r2SCAN+U gives Sr3CaMn2Ti2O12 [Cmm2] a gap slope with pressure of 25.8 meV/GPa, a computed gap slope with log volume of -4.85 eV, a log moment slope with log volume of 0.43 and a hydrostatic bulk modulus of 188 GPa.

r2SCAN+rVV10 with HSE06 band edges gives F vacancy in Sn(PF6)F [P1] (site 1a at 0.54 0.92 0.87, in the growth that favours it most) (remark: further charges may be stable) a formation energy with Fermi level at valence band top (charge +1) of -2.38 eV, a formation energy with Fermi level at valence band top (charge 0) of 1.79 eV and a formation energy with Fermi level at valence band top (charge -1) of 5.72 eV.

r2SCAN+rVV10 shifted to the HSE06 gap gives Br<sub>7</sub>KSn<sub>2</sub>Tl<sub>2</sub> [Imm2] a refractive index at long wavelengths of 2.23, an electronic permittivity of 4.98, a refractive index at 589 nm of 2.59, a birefringence at long wavelengths of 0.234, a birefringence at 589 nm of 0.617 and an onset of direct absorption at 1 per μm of 2.27 eV.

r2SCAN+rVV10 gives the (30-1) surface of Zn2Si2AsP3 [C2] a surface energy of 1.10 J/m².

r2SCAN gives B<sub>4</sub>Ir<sub>4</sub>Pd [P-1] a field gradient Vzz (Pd) of 3.72 ×10²¹ V/m², a field gradient's asymmetry (Pd) of 0.70, a quadrupole coupling size (Pd) of 59.3 MHz and a highest NQR line (Pd) of 16.5 MHz.

LDA gives PdRu<sub>6</sub>Sn<sub>4</sub> [P3m1] a magnetic moment of 0.00 μB per atom.

r2SCAN predicts that O<sub>13</sub>P<sub>3</sub>Sr<sub>5</sub> [P6<sub>3</sub>/m] (300 K) has a cubic forces at classical thermal displacements percent of harmonic of 14.

r2SCAN gives Sc<sub>2</sub>S<sub>3</sub> (scandium sesquisulfide) [C2/c] an electrons per atom (filled shells, Sc 3d) of 1.6, an electrons per atom (filled shells, S 3p) of 4.8 and a band centre from the valence band top (filled shells, S 3p) of -2.27 eV.

r2SCAN+rVV10 predicts that yttrium disilicide (101) (I4<sub>1</sub>/amd) grown on Li<sub>2</sub>CeP<sub>2</sub> (10-11) (P-3m1) (remark: this method failed a lab check: work of separation) has a work of separation of 1.30 J/m².

r2SCAN+U predicts that Ca<sub>2</sub>O<sub>6</sub>TiW [P2<sub>1</sub>/c] has a Curie Weiss temperature of -55 K.

r2SCAN+rVV10 gives RbKTe2 [P-62m] a volume of 44.4 Å³ per atom.

r2SCAN predicts that Rb2Ag(CO3)2 [C2/m] has a computed least direct gap of 0.47 eV.

r2SCAN gives Ba3As2P [P-62m] a magnetic moment of 0.00 μB per atom.

r2SCAN gives the (001) surface of CoAl6 [Cmcm] (ending in 2 Al over Al) a work function of 4.32 eV.

r2SCAN+rVV10 gives VOF3 [Cm] an energy above hull of 15 meV/atom, a cohesive energy of 4.96 eV/atom and a density of 3.40 g/cm³. In the lab, VOF3 (phase not stated) shows a density of 2.459 g/cm³ (293 K, pycnometry).

r2SCAN gives Ga<sub>4</sub>Rh<sub>2</sub>Sc<sub>3</sub> [C2/m] an electrons per atom (filled shells, Sc 3d) of 1.8, a band centre from the Fermi level (filled shells, Sc 3d) of -2.11 eV, an electrons per atom (filled shells, Rh 4d) of 8.3, a band centre from the Fermi level (filled shells, Rh 4d) of -2.59 eV, an electrons per atom (filled shells, Ga 4s) of 1.1 and a band centre from the Fermi level (filled shells, Ga 4s) of -6.74 eV.